{"formula": "hexagonal In₃ZnHf₅", "sg": "P6₃/mcm, no. 193", "xc": "DFT (r2SCAN)", "N_5d(E_F) of Hf in states/(eV·Hf atom)": 0.89, "N_3d(E_F) of Zn in states/(eV·Zn atom)": 0.013, "N_5s(E_F) of In in states/(eV·In atom)": 0.013, "N_5p(E_F) of In in states/(eV·In atom)": 0.18}
{"formula": "tetragonal PtTiHf₂", "sg": "P4/mmm, no. 123", "xc": "DFT (r2SCAN)", "N_5d(E_F) of Hf in states/(eV·Hf atom)": 0.59, "N_3d(E_F) of Ti in states/(eV·Ti atom)": 0.43, "N_5d(E_F) of Pt in states/(eV·Pt atom)": 0.20}
{"formula": "trigonal Cu₂CeKP₂", "sg": "P3̄m1, no. 164", "xc": "DFT (r2SCAN)", "N_5d(E_F) of Ce in states/(eV·Ce atom)": 0.16, "N_4f(E_F) of Ce in states/(eV·Ce atom)": 1.39, "N_3d(E_F) of Cu in states/(eV·Cu atom)": 0.028, "N_3p(E_F) of P in states/(eV·P atom)": 0.047}
{"formula": "V2CAs", "sg": "P63/mmc", "xc": "DFT (r2SCAN)", "N_3d(E_F) of V in states/(eV·V atom)": 1.03, "N_2p(E_F) of C in states/(eV·C atom)": 0.067, "N_4s(E_F) of As in states/(eV·As atom)": 0.019, "N_4p(E_F) of As in states/(eV·As atom)": 0.14}
{"formula": "monoclinic ZrCr₂Li₃S₆", "sg": "C2/m, no. 12", "xc": "DFT (r2SCAN)", "N_3d(E_F) of Cr in states/(eV·Cr atom)": 1.37, "N_4d(E_F) of Zr in states/(eV·Zr atom)": 0.60, "N_3p(E_F) of S in states/(eV·S atom)": 0.22}
{"formula": "tetragonal RhRuLaP₂", "sg": "I4̄m2, no. 119", "xc": "DFT (r2SCAN)", "N_5d(E_F) of La in states/(eV·La atom)": 0.53, "N_4f(E_F) of La in states/(eV·La atom)": 0.11, "N_4d(E_F) of Ru in states/(eV·Ru atom)": 0.33, "N_4d(E_F) of Rh in states/(eV·Rh atom)": 0.21, "N_3p(E_F) of P in states/(eV·P atom)": 0.17}
{"formula": "tetragonal Ni₃MnLa₂P₄", "sg": "P4̄m2, no. 115", "xc": "DFT (r2SCAN)", "N_5d(E_F) of La in states/(eV·La atom)": 0.20, "N_4f(E_F) of La in states/(eV·La atom)": 0.064, "N_3d(E_F) of Mn in states/(eV·Mn atom)": 0.44, "N_3d(E_F) of Ni in states/(eV·Ni atom)": 0.44, "N_3p(E_F) of P in states/(eV·P atom)": 0.20}
{"formula": "hexagonal In₂IrLa₆", "sg": "P6̄2m, no. 189", "xc": "DFT (r2SCAN)", "N_5d(E_F) of La in states/(eV·La atom)": 1.10, "N_4f(E_F) of La in states/(eV·La atom)": 0.11, "N_5d(E_F) of Ir in states/(eV·Ir atom)": 0.23, "N_5s(E_F) of In in states/(eV·In atom)": 0.046, "N_5p(E_F) of In in states/(eV·In atom)": 0.59}
{"formula": "TaVC", "sg": "P3m1", "xc": "DFT (r2SCAN)", "N_5d(E_F) of Ta in states/(eV·Ta atom)": 0.28, "N_3d(E_F) of V in states/(eV·V atom)": 0.57, "N_2p(E_F) of C in states/(eV·C atom)": 0.021}
{"formula": "tetragonal In₂ScBa", "sg": "P4/mmm, no. 123", "xc": "DFT (r2SCAN)", "N_5d(E_F) of Ba in states/(eV·Ba atom)": 0.70, "N_3d(E_F) of Sc in states/(eV·Sc atom)": 1.06, "N_5s(E_F) of In in states/(eV·In atom)": 0.073, "N_5p(E_F) of In in states/(eV·In atom)": 0.44}
{"formula": "tetragonal In₂AgCa₆", "sg": "P4₂/mnm, no. 136", "xc": "DFT (r2SCAN)", "N_3d(E_F) of Ca in states/(eV·Ca atom)": 0.27, "N_4d(E_F) of Ag in states/(eV·Ag atom)": 0.012, "N_5s(E_F) of In in states/(eV·In atom)": 0.015, "N_5p(E_F) of In in states/(eV·In atom)": 0.25}
{"formula": "monoclinic Zr₂Te₃", "sg": "C2/c, no. 15", "xc": "r2SCAN+rVV10", "N_4d(E_F) of Zr in states/(eV·Zr atom)": 1.07, "N_5s(E_F) of Te in states/(eV·Te atom)": 0.005, "N_5p(E_F) of Te in states/(eV·Te atom)": 0.16}
{"formula": "rhombohedral ZnCo₂C", "sg": "R3m, no. 160", "xc": "DFT (r2SCAN)", "N_3d(E_F) of Co in states/(eV·Co atom)": 0.76, "N_3d(E_F) of Zn in states/(eV·Zn atom)": 0.008, "N_2p(E_F) of C in states/(eV·C atom)": 0.20}
{"formula": "monoclinic InAu₃Ba₃", "sg": "C2/m, no. 12", "xc": "DFT (r2SCAN)", "N_5d(E_F) of Ba in states/(eV·Ba atom)": 0.71, "N_5d(E_F) of Au in states/(eV·Au atom)": 0.052, "N_5s(E_F) of In in states/(eV·In atom)": 0.053, "N_5p(E_F) of In in states/(eV·In atom)": 0.84}
{"formula": "hexagonal AlGaCa", "sg": "P6̄m2, no. 187", "xc": "DFT (r2SCAN)", "N_3d(E_F) of Ca in states/(eV·Ca atom)": 0.42, "N_4s(E_F) of Ga in states/(eV·Ga atom)": 0.019, "N_4p(E_F) of Ga in states/(eV·Ga atom)": 0.36, "N_3p(E_F) of Al in states/(eV·Al atom)": 0.34}
{"formula": "Sr2Rh4GaAs3", "sg": "P-4m2", "xc": "DFT (r2SCAN)", "N_4d(E_F) of Sr in states/(eV·Sr atom)": 0.37, "N_4d(E_F) of Rh in states/(eV·Rh atom)": 0.54, "N_4s(E_F) of Ga in states/(eV·Ga atom)": 0.056, "N_4p(E_F) of Ga in states/(eV·Ga atom)": 0.46, "N_4s(E_F) of As in states/(eV·As atom)": 0.027, "N_4p(E_F) of As in states/(eV·As atom)": 0.37}